{"compound": "Na₂ICl", "space_group": "R3̄m", "method": "r2SCAN+rVV10", "mean Bader charge (Na) [e]": 0.87, "mean Bader charge (I) [e]": -0.85, "mean Bader charge (Cl) [e]": -0.90}
{"compound": "Mg₂K₂Se₂S", "space_group": "C2/m", "method": "r2SCAN+rVV10", "mean Bader charge (K) [e]": 0.82, "mean Bader charge (Mg) [e]": 1.65, "mean Bader charge (Se) [e]": -1.65, "mean Bader charge (S) [e]": -1.63}
{"compound": "C₁₉H₁₀BrCl₃O", "space_group": "P1̄", "method": "r2SCAN+rVV10", "mean Bader charge (C) [e]": 0.06, "mean Bader charge (H) [e]": 0.08, "mean Bader charge (O) [e]": -1.18, "mean Bader charge (Br) [e]": -0.07, "mean Bader charge (Cl) [e]": -0.20}
{"compound": "SnMnMg₁₄", "space_group": "Amm2", "method": "r2SCAN meta-GGA", "mean Bader charge (Mn) [e]": -3.05, "mean Bader charge (Sn) [e]": -2.63}
{"compound": "ReLi₅O₆", "space_group": "C2/m", "method": "r2SCAN meta-GGA", "mean Bader charge (Li) [e]": 0.90, "mean Bader charge (Re) [e]": 3.10, "mean Bader charge (O) [e]": -1.27}
{"compound": "PdSb2F12", "space_group": "P-1", "method": "r2SCAN+rVV10", "mean Bader charge (Pd) [e]": 1.28, "mean Bader charge (Sb) [e]": 3.38, "mean Bader charge (F) [e]": -0.67}
{"compound": "TiCrCa₂O₆", "space_group": "P2₁/c", "method": "r2SCAN+U", "mean Bader charge (Ca) [e]": 1.60, "mean Bader charge (Cr) [e]": 2.10, "mean Bader charge (Ti) [e]": 2.36, "mean Bader charge (O) [e]": -1.28}
{"compound": "VInHgCl₆", "space_group": "C2", "method": "r2SCAN+U+rVV10", "mean Bader charge (Hg) [e]": 0.06, "mean Bader charge (In) [e]": 1.74, "mean Bader charge (V) [e]": 1.78, "mean Bader charge (Cl) [e]": -0.60}
{"compound": "Cm₃P₂S", "space_group": "Immm", "method": "r2SCAN meta-GGA", "mean Bader charge (Cm) [e]": 1.60, "mean Bader charge (P) [e]": -1.70, "mean Bader charge (S) [e]": -1.40}
{"compound": "Fr₄As₂S₅", "space_group": "Cm", "method": "r2SCAN+rVV10", "mean Bader charge (Fr) [e]": 0.82, "mean Bader charge (As) [e]": 0.74, "mean Bader charge (S) [e]": -0.95}
{"compound": "CoLuC₂", "space_group": "Amm2", "method": "r2SCAN meta-GGA", "mean Bader charge (Lu) [e]": 1.85, "mean Bader charge (Co) [e]": 0.12, "mean Bader charge (C) [e]": -0.99}
{"compound": "BiZnSr₂Sb", "space_group": "Cmc2₁", "method": "r2SCAN+rVV10", "mean Bader charge (Sr) [e]": 1.39, "mean Bader charge (Zn) [e]": 0.13, "mean Bader charge (Bi) [e]": -1.44, "mean Bader charge (Sb) [e]": -1.47}
{"compound": "NbCr2Pt8", "space_group": "Immm", "method": "r2SCAN meta-GGA", "mean Bader charge (Nb) [e]": 1.74, "mean Bader charge (Cr) [e]": 1.16, "mean Bader charge (Pt) [e]": -0.51}
{"compound": "Al₄Zn₃MgSr₂", "space_group": "P4̄m2", "method": "r2SCAN meta-GGA", "mean Bader charge (Sr) [e]": 1.33, "mean Bader charge (Mg) [e]": 1.40, "mean Bader charge (Zn) [e]": -1.26, "mean Bader charge (Al) [e]": -0.07}
{"compound": "YbCdO₂H₂Br₂", "space_group": "P3m1", "method": "r2SCAN+rVV10", "mean Bader charge (Yb) [e]": 1.69, "mean Bader charge (Cd) [e]": 1.19, "mean Bader charge (O) [e]": -1.30, "mean Bader charge (H) [e]": 0.58, "mean Bader charge (Br) [e]": -0.72}
{"compound": "Au₅Ag₃", "space_group": "Pmm2", "method": "r2SCAN meta-GGA", "mean Bader charge (Ag) [e]": 0.22, "mean Bader charge (Au) [e]": -0.13}